## Sr2MnB2O6 (space group C2/m)
r²SCAN+U results
formation energy relative to the convex hull: 0.0 meV per atom
crystallographic density D_x: 4.44 g/cm³

## ordered CdTe0.75S0.25 (space group Pmn21)
r²SCAN+rVV10 results
formation energy relative to the convex hull: 14 meV per atom
cohesive energy per atom: 2.56 eV per atom
crystallographic density D_x: 5.62 g/cm³
formation energy E_f calculated with spin–orbit coupling (SOC): -0.564 eV per atom

## Sr6YFeB6O18 (space group R-3)
r²SCAN+U results
formation energy relative to the convex hull: 0.0 meV per atom
crystallographic density D_x: 4.31 g/cm³

## ordered Zr0.5Ti0.5Se2 (space group C2/m)
r²SCAN+rVV10 results
formation energy relative to the convex hull: 20 meV per atom
cohesive energy per atom: 5.03 eV per atom
crystallographic density D_x: 5.27 g/cm³

## MnY7Br12 (space group R-3)
r²SCAN+rVV10 results
formation energy relative to the convex hull: 32 meV per atom
cohesive energy per atom: 4.31 eV per atom
crystallographic density D_x: 4.43 g/cm³

## CsKZrSe3 (space group C2/c)
r²SCAN+rVV10 results
formation energy relative to the convex hull: 26 meV per atom
cohesive energy per atom: 4.22 eV per atom
crystallographic density D_x: 4.02 g/cm³

## Be2Ag2NaF7 (space group R32)
r2SCAN results
formation energy relative to the convex hull: 44 meV per atom
cohesive energy per atom: 4.33 eV per atom
crystallographic density D_x: 4.36 g/cm³

## Gd3UO7 (space group P-1)
r²SCAN+U results
formation energy relative to the convex hull: 0.0 meV per atom
crystallographic density D_x: 8.46 g/cm³

## Nb3SICl6 (space group P3m1)
r²SCAN+rVV10 results
formation energy relative to the convex hull: 12 meV per atom
cohesive energy per atom: 4.50 eV per atom
crystallographic density D_x: 4.16 g/cm³
formation energy E_f calculated with spin–orbit coupling (SOC): -1.520 eV per atom

## Sc2BiNa3Te6 (space group C2/m)
r²SCAN+rVV10 results
formation energy relative to the convex hull: 9 meV per atom
cohesive energy per atom: 3.60 eV per atom
crystallographic density D_x: 5.26 g/cm³
formation energy E_f calculated with spin–orbit coupling (SOC): -1.117 eV per atom

## Ca2SrTe3 (space group Immm)
r²SCAN+rVV10 results
formation energy relative to the convex hull: 11 meV per atom
cohesive energy per atom: 4.27 eV per atom
crystallographic density D_x: 4.53 g/cm³
formation energy E_f calculated with spin–orbit coupling (SOC): -1.945 eV per atom

## Cs2Al2O(OH)6 (space group Aea2)
r2SCAN results
formation energy relative to the convex hull: 0.0 meV per atom
cohesive energy per atom: 4.40 eV per atom
crystallographic density D_x: 3.31 g/cm³

## 10H-SiC (space group P3m1)
r2SCAN results
formation energy relative to the convex hull: 0.0 meV per atom
cohesive energy per atom: 6.44 eV per atom
crystallographic density D_x: 3.22 g/cm³
lab value: SiC (hexagonal, P63mc): density = 3.16 g/cm³; SiC (phase not stated): cohesive energy = 1250 kJ/mol

## Ba3ScMo2O9 (space group Cm)
r²SCAN+U results
formation energy relative to the convex hull: 0.0 meV per atom
crystallographic density D_x: 6.39 g/cm³

## CuRaO2 (space group Cmcm)
r²SCAN+U results
formation energy relative to the convex hull: 0.0 meV per atom
crystallographic density D_x: 7.55 g/cm³
formation energy E_f calculated with spin–orbit coupling (SOC): -1.801 eV per atom

## C14H8Ag2N8 (space group P-1)
r²SCAN+rVV10 results
formation energy relative to the convex hull: 308 meV per atom
cohesive energy per atom: 5.19 eV per atom
crystallographic density D_x: 2.42 g/cm³

## RbBi3S5 (space group Pnma)
r²SCAN+rVV10 results
formation energy relative to the convex hull: 0.0 meV per atom
cohesive energy per atom: 3.33 eV per atom
crystallographic density D_x: 5.75 g/cm³
formation energy E_f calculated with spin–orbit coupling (SOC): -0.568 eV per atom

## C12H14N2O3S (space group P-1)
r²SCAN+rVV10 results
formation energy relative to the convex hull: 225 meV per atom
cohesive energy per atom: 4.78 eV per atom
crystallographic density D_x: 1.51 g/cm³

## SrSiN2 (space group Pna21)
r2SCAN results
formation energy relative to the convex hull: 68 meV per atom
cohesive energy per atom: 5.33 eV per atom
crystallographic density D_x: 4.40 g/cm³

## Au2LaO4 (space group C2/c)
r2SCAN results
formation energy relative to the convex hull: 56 meV per atom
cohesive energy per atom: 4.64 eV per atom
crystallographic density D_x: 10.04 g/cm³
formation energy E_f calculated with spin–orbit coupling (SOC): -1.493 eV per atom

## usovite-type Fe2CoCaBa2F14
r²SCAN+U results
formation energy relative to the convex hull: 0.0 meV per atom
crystallographic density D_x: 4.58 g/cm³

## Er2TbTl3Te6 (space group C2/m)
r²SCAN+rVV10 results
remark: 4f levels left out
formation energy relative to the convex hull: 0.0 meV per atom
crystallographic density D_x: 7.69 g/cm³
formation energy E_f calculated with spin–orbit coupling (SOC): -1.188 eV per atom

## Hf2NaN3 (space group Cmcm)
r2SCAN results
formation energy relative to the convex hull: 100 meV per atom
cohesive energy per atom: 6.26 eV per atom
crystallographic density D_x: 8.07 g/cm³
formation energy E_f calculated with spin–orbit coupling (SOC): -1.562 eV per atom

## PtNaCsCl6 (space group P312)
r²SCAN+rVV10 results
formation energy relative to the convex hull: 89 meV per atom
cohesive energy per atom: 3.16 eV per atom
crystallographic density D_x: 3.23 g/cm³
formation energy E_f calculated with spin–orbit coupling (SOC): -1.404 eV per atom

## NaMg2TcN4 (space group Pmn21)
r2SCAN results
formation energy relative to the convex hull: 0.0 meV per atom
cohesive energy per atom: 4.38 eV per atom
crystallographic density D_x: 3.46 g/cm³

## C15H14Cl2 (space group P-1)
r²SCAN+rVV10 results
formation energy relative to the convex hull: 257 meV per atom
cohesive energy per atom: 4.82 eV per atom
crystallographic density D_x: 1.40 g/cm³

## AgLaPF (space group P4/nmm)
r2SCAN results
formation energy relative to the convex hull: 8 meV per atom
cohesive energy per atom: 4.88 eV per atom
crystallographic density D_x: 6.74 g/cm³

## C2H8NO6P (space group P21/c)
r²SCAN+rVV10 results
formation energy relative to the convex hull: 58 meV per atom
cohesive energy per atom: 4.41 eV per atom
crystallographic density D_x: 1.89 g/cm³

## C20H16N2O8 (space group P-1)
r²SCAN+rVV10 results
formation energy relative to the convex hull: 232 meV per atom
cohesive energy per atom: 5.21 eV per atom
crystallographic density D_x: 1.59 g/cm³

## ZrK2RbF7 (space group Cm)
r2SCAN results
formation energy relative to the convex hull: 5 meV per atom
cohesive energy per atom: 4.86 eV per atom
crystallographic density D_x: 3.20 g/cm³

## ScMn2O5 (space group Pbam)
r²SCAN+U results
formation energy relative to the convex hull: 8 meV per atom
crystallographic density D_x: 4.78 g/cm³

## SnGeSiO6 (space group P312)
r2SCAN results
formation energy relative to the convex hull: 63 meV per atom
cohesive energy per atom: 5.38 eV per atom
crystallographic density D_x: 6.06 g/cm³
formation energy E_f calculated with spin–orbit coupling (SOC): -2.170 eV per atom